Simulation summary

Task: estimate the r2SCAN meta-GGA result for K4GaBr5 (space group I4).
Answer: unit cell volume (Z = 2) 705.3 Å³

Q: What does r2SCAN meta-GGA give for HgSc2Se2Te2 (space group C2)?
A: The unit cell volume (14 atoms) is 471.5 Å³.

Q: What does MACE-MPA-0 (machine-learned potential) give for MgCd2Zn2O5 (space group F222)?
A: The unit cell volume is 562.3 Å³ and the number of formula units Z is 4.

Q: What does r2SCAN meta-GGA give for TiTc3 (space group Fm-3m)?
A: The unit cell volume is 232.3 Å³, the number of formula units Z is 4 and the volume per atom is 14.52 Å³.

Task: estimate the r2SCAN meta-GGA result for CsRbK2Cl4 (space group P2/m).
Answer: unit cell volume 281.2 Å³ and number of formula units Z 1

Q: What does LAK give for stannite copper zinc germanium sulfide (space group I-42m)?
A: The unit cell volume is 311.1 Å³ and the number of atoms in the cell is 16.

Task: estimate the r2SCAN meta-GGA result for InGa2AlAs3P (space group Cm).
Answer: unit cell volume 375.6 Å³ and number of formula units Z 2

Task: estimate the r2SCAN meta-GGA result for AcSnGe (space group I41md).
Answer: unit cell volume 356.5 Å³ and number of formula units Z 4

Task: estimate the DFT (PBE) result for SnPbSTe (space group R3m).
Answer: unit cell volume (hexagonal axes, 12 atoms) 360.8 Å³

Task: estimate the r2SCAN meta-GGA result for Ba2LaTaO6 (space group Fm-3m).
Answer: unit cell volume 657.6 Å³, number of atoms in the cell 40 and volume per atom 16.44 Å³

Task: estimate the r2SCAN+rVV10 result for AgBe2AlTe4 (space group I-4).
Answer: unit cell volume 415.8 Å³ and number of formula units Z 2

Task: estimate the r2SCAN+U+rVV10 result for Cs3Mo2Br9 (space group P63/mmc).
Answer: unit cell volume (28 atoms) 938.6 Å³

Q: What does DFT (PBEsol) give for Ga2AlSb3 (space group P3m1)?
A: The unit cell volume (Z = 2) is 344.6 Å³.

Q: What does r2SCAN meta-GGA give for Rb8WMo8Sb6TeO48 (space group C2)?
A: The unit cell volume (Z = 2) is 2229 Å³.

Q: What does r2SCAN meta-GGA give for LiSr2NTe (space group P4/mmm)?
A: The unit cell volume (Z = 1) is 119.1 Å³.

Task: estimate the r2SCAN meta-GGA result for antimony trioxide (space group R3m).
Answer: unit cell volume (hexagonal axes) 336.9 Å³ and number of atoms in the cell 15

Q: What does r2SCAN meta-GGA give for Ba2CaMgZn2Se6 (space group C2/m)?
A: The unit cell volume (Z = 2) is 637.1 Å³ and the volume per atom is 26.54 Å³.

Task: estimate the DFT (PBEsol) result for Au2Mn (space group C2/m).
Answer: unit cell volume 96.00 Å³, number of formula units Z 2 and volume per atom 16.00 Å³

Q: What does r2SCAN+D3(BJ)-ATM give for Na7TaO6 (space group R3)?
A: The unit cell volume (hexagonal axes) is 535.7 Å³, the number of atoms in the cell is 42 and the volume per atom is 12.76 Å³.

Task: estimate the PET-OMAD-S (machine-learned potential) result for In4PAsSb2 (space group R3m).
Answer: unit cell volume (hexagonal axes) 733.4 Å³ and number of atoms in the cell 24

Q: What does PET-OMAD-S (machine-learned potential) give for Zn5STe4 (space group I-4m2)?
A: The unit cell volume is 521.6 Å³, the number of atoms in the cell is 20 and the volume per atom is 26.08 Å³.

Task: estimate the r2SCAN meta-GGA result for Sb4Al3PAs6 (space group R3m).
Answer: unit cell volume (hexagonal axes, Z = 3) 1273 Å³ and volume per atom 30.31 Å³

Task: estimate the MACE-MPA-0+D3(BJ) (machine-learned potential) result for TaNbO5 (space group I4mm).
Answer: unit cell volume (Z = 2) 268.6 Å³

Task: estimate the DFT (PBEsol) result for WMo5 (space group P2/m).
Answer: unit cell volume 92.52 Å³, number of formula units Z 1 and volume per atom 15.42 Å³